Computed values

1. calcium ruthenium trioxide (space group I4/mcm): r²SCAN net moment 2.00 μB/formula unit